DFT-LDA gives monoclinic scandium oxide fluoride (P21/c, no. 14) an effective mass of electrons of 2.44 mₑ.

DFT (r2SCAN) predicts that BaNd2Sc2O7 (P42/mnm) (at 600 K) has a median mean free path of heat-carrying phonons of 22 nm, a median heat-carrier speed of 2.9 km s⁻¹ and a median phonon scattering time for heat-carrying modes of 7.6 ps.